Calculated properties

formula & symmetry & functional & result \\
\hline
HfZrSe2Te2 & P2/m & optB88-vdW & unit cell volume (6 atoms) 174.6 Å³; volume per atom 29.10 Å³ \\
Ti3Ge & Cmcm & MACE-MPA-0 (machine-learned potential) & unit cell volume 255.2 Å³; number of atoms in the cell 16 \\
B2 LuZn & Pm-3m & r2SCAN meta-GGA & unit cell volume (2 atoms) 41.42 Å³ \\
Bi2Sb2S3TeSe2 & Pm & PBE+D3 & unit cell volume (20 atoms) 552.2 Å³ \\
PbZrCO & #156 & rev-vdW-DF2 & unit cell volume (4 atoms) 75.84 Å³; volume per atom 18.96 Å³ \\
Zr$_2$Nb & #63 & DFT (PBEsol) & unit cell volume (12 atoms) 245.1 Å³ \\
W$_5$Ge$_3$ & #140 & r2SCAN meta-GGA & unit cell volume 483.5 Å³; number of formula units Z 4 \\
SbP & #39 & PBE+D3(BJ) & unit cell volume 192.3 Å³; number of atoms in the cell 8; volume per atom 24.03 Å³ \\
ThOsSb$_3$ & #57 & r2SCAN meta-GGA & unit cell volume (40 atoms) 996.4 Å³ \\
ZrSe & #109 & SevenNet-0+D3(BJ) (machine-learned potential) & unit cell volume 157.5 Å³; number of atoms in the cell 8; volume per atom 19.69 Å³ \\
Hf2Nb2CN3 & P-3m1 & WC & unit cell volume 89.90 Å³; number of atoms in the cell 8; volume per atom 11.24 Å³ \\
ordered K$_2$Zn$_{1.5}$Cd$_{0.5}$O$_3$ & #1 & DFT (PBEsol) & unit cell volume 218.6 Å³; number of atoms in the cell 14 \\